First-principles data

## C11H10N2O6 in P-1
HSE06 results
calculated minimum direct energy gap: 3.38 eV
calculated SOC-corrected band gap: 3.36 eV